Calculated properties

* orthorhombic CdTbRbTe₃ (Cmcm, no. 63): r²SCAN+rVV10 position of the strongest Raman peak above 50 cm⁻¹ 127 cm⁻¹, scattering efficiency S of the strongest band at Raman shifts above 50 cm⁻¹ 783.9 10⁻⁹ per cm and steradian, total Raman scattering efficiency above 50 cm⁻¹ (excluding LO modes) 2263.1 10⁻⁹ per cm and steradian, strongest-peak-to-total Raman area ratio A_peak/A_total 35 %, ω_max(Γ) without LO-TO splitting 168 cm⁻¹